Within HSEsol, trigonal Ag3 Al1 Ga2 S6 [P31m] (ordered P31m structure with 33% unlike-atom pairs) (remark: doubtful: it includes the strain energy of another functional's geometry) is found to have an energy difference ΔE with respect to the P31m arrangement having 67% dissimilar-atom pairs of -0.383 meV atom⁻¹.